compound, symmetry, theory, remark, result
Zn6S5Se, "Pmm2, orthorhombic", PET-MAD-S 1.6 (machine-learned potential), -, direction-averaged lattice contribution to the thermal conductivity at 300 K 21.33 W/(m·K); orientation-averaged phonon thermal conductivity at 300 K for isotopically pure material 22.80 W/(m·K)
MgIn2O4, "R3m, rhombohedral", PET-OMat-S (machine-learned potential), -, direction-averaged lattice contribution to the thermal conductivity at 300 K 13.01 W/(m·K); phonon thermal conductivity perpendicular to the c-axis at 300 K 13.30 W/(m·K); lattice thermal conductivity parallel to c (300 K) 12.43 W/(m·K); orientation-averaged phonon thermal conductivity at 300 K for isotopically pure material 13.04 W/(m·K)
cubic antiperovskite Sr3NSb, -, PBEsol, -, direction-averaged lattice contribution to the thermal conductivity at 300 K 2.588 W/(m·K); orientation-averaged phonon thermal conductivity at 300 K for isotopically pure material 2.596 W/(m·K)
CdHgSe2, "R3m, rhombohedral", r2SCAN, doubtful, direction-averaged lattice contribution to the thermal conductivity at 300 K 1.327 W/(m·K); lattice thermal conductivity parallel to c (300 K) 1.133 W/(m·K); orientation-averaged phonon thermal conductivity at 300 K for isotopically pure material 1.334 W/(m·K)